{"compound": "NaBi5S8", "space_group": "C2/m", "method": "r2SCAN, of the electrons alone, at long wavelengths", "birefringence δ": 0.635, "refractive index": 3.319}
{"compound": "orthorhombic Na₅SbS₄Cl₂", "space_group": "Amm2", "method": "r2SCAN, of the electrons alone, at long wavelengths", "birefringence δ": 0.079, "refractive index": 1.789}
{"compound": "monoclinic SbTeI", "space_group": "C2/m", "method": "r2SCAN, of the electrons alone, at long wavelengths", "birefringence δ": 1.055, "refractive index": 3.297}
{"compound": "monoclinic thallium mercury bromide (Tl₂HgBr₄)", "space_group": "P2₁", "method": "r2SCAN, of the electrons alone", "birefringence δ": 0.100, "refractive index": 2.126}
{"compound": "FeOCl-type ScOCl", "space_group": "Pmmn", "method": "HSE06, of the electrons alone, at long wavelengths", "birefringence δ": 0.219, "refractive index": 1.710}
{"compound": "LiBiSn2Te4", "space_group": "C2/m", "method": "r2SCAN, of the electrons alone, at long wavelengths", "birefringence δ": 1.025, "refractive index": 5.744}
{"compound": "antifluorite Mg₂Si", "method": "HSE06, of the electrons alone, at long wavelengths", "birefringence δ": 0.000, "refractive index": 3.590, "experimental value": "refractive index 3.65"}
{"compound": "monoclinic Tl₄I₄O₃", "space_group": "Cm", "method": "r2SCAN, of the electrons alone, at long wavelengths", "birefringence δ": 0.113, "refractive index": 2.340}
{"compound": "tetragonal PdTlPS₄", "space_group": "I4/mcm", "method": "r2SCAN, of the electrons alone, at long wavelengths", "birefringence δ": 0.513, "refractive index": 2.366}
{"compound": "rhombohedral BiRb₂SbTe₄", "space_group": "R3̄m", "method": "r2SCAN, of the electrons alone, at long wavelengths", "birefringence δ": 1.239, "refractive index": 3.268}
{"compound": "triclinic hafnium chloride (Hf₃Cl₁₀)", "space_group": "P1̄", "method": "r2SCAN, of the electrons alone, at long wavelengths", "birefringence δ": 0.874, "refractive index": 2.017}
{"compound": "tetragonal Zn₂Si₂O₉B₂", "space_group": "P4̄", "method": "r2SCAN, of the electrons alone, at long wavelengths", "birefringence δ": 0.013, "refractive index": 1.552}
{"compound": "tetragonal TaRbOCl₄", "space_group": "P4", "method": "r2SCAN, of the electrons alone, at long wavelengths", "birefringence δ": 0.025, "refractive index": 1.794}
{"compound": "K2HfF6", "space_group": "Fm-3m", "method": "HSE06, of the electrons alone, at long wavelengths", "birefringence δ": 0.000, "refractive index": 1.360, "experimental value": "K2HfF6 (C2/c): refractive index 1.461 (at 589 nm, middle principal value)"}
{"compound": "monoclinic Y₂O₄", "space_group": "C2/m", "method": "HSE06, of the electrons alone, at long wavelengths", "birefringence δ": 0.065, "refractive index": 1.880}
{"compound": "orthorhombic yttrium hafnium oxide (Y₂HfO₅)", "space_group": "Cmcm", "method": "HSE06, of the electrons alone, at long wavelengths", "birefringence δ": 0.041, "refractive index": 1.836}